Calculated properties

Calculations on Al$_2$Ta in #129 with PET-OMAD-S (machine-learned potential) yield a unit cell volume (Z = 2) of 103.7 Å³.